Calculated properties

formula & symmetry & theory & unit cell volume (14 atoms) [Å³] \\
\hline
orthorhombic Er3S4 & No. 65 & r2SCAN meta-GGA & 322.4 \\